DFT results

When glassy GeTe (atomic ratio Ge:Te = 27:73) is calculated with r2SCAN+rVV10 (remark: a learned potential made the glass), the harmonic phonon specific heat at 100 K is 0.177 kJ/(kg K), the harmonic phonon specific heat at 150 K is 0.198 kJ/(kg K), the harmonic phonon specific heat at 200 K is 0.207 kJ/(kg K), the harmonic phonon specific heat at 250 K is 0.212 kJ/(kg K), the harmonic phonon specific heat at 300 K is 0.215 kJ/(kg K) and the harmonic phonon specific heat at 400 K is 0.217 kJ/(kg K).

When glassy GeSbSe (atomic ratio Ge:Sb:Se = 35:8:57) is calculated with r2SCAN+rVV10 (remark: a learned potential made the glass), the harmonic phonon specific heat at 100 K is 0.220 kJ/(kg K), the harmonic phonon specific heat at 150 K is 0.261 kJ/(kg K), the harmonic phonon specific heat at 200 K is 0.280 kJ/(kg K), the harmonic phonon specific heat at 250 K is 0.290 kJ/(kg K), the harmonic phonon specific heat at 300 K is 0.296 kJ/(kg K) and the harmonic phonon specific heat at 400 K is 0.302 kJ/(kg K).